compound & space group & theory & mean Bader basin volume (Fe) [Å³] & mean Bader basin volume (Cu) [Å³] & mean Bader basin volume (Zn) [Å³] \\
\hline
Zn4Cu3Fe & P4/mmm & r²SCAN & 12.6 & 12.5 & 12.4 \\